According to r²SCAN+rVV10 shifted to the HSE06 gap, Ba2PaSb3 (barium protactinium antimonide) in C2/m has an index of refraction at 4° to the a-axis for a wavelength of 589 nm of 3.11, an index of refraction for b-polarized light (589 nm) of 3.21 and a refractive index n for 589 nm light polarised almost normal to the a–b plane of 3.29. At the r²SCAN shifted to the HSE06 gap with spin–orbit coupling level, Sr2PbSe3 in Immm shows an index of refraction for a-polarized light (589 nm) of 2.96, an index of refraction for b-polarized light (589 nm) of 4.70 and a refractive index at 589 nm for light polarized along c of 2.90. According to r²SCAN shifted to the HSE06 gap, Zn3MnS4 in Pmn21 has an index of refraction for a-polarized light (589 nm) of 2.37, an index of refraction for b-polarized light (589 nm) of 2.36 and a refractive index at 589 nm for light polarized along c of 2.33. According to r²SCAN+rVV10 shifted to the HSE06 gap, the Ba-Zn-Bi compound Ba2ZnBi2 in Ibam has an index of refraction for a-polarized light (589 nm) of 4.29, an index of refraction for b-polarized light (589 nm) of 4.13 and a refractive index at 589 nm for light polarized along c of 3.70.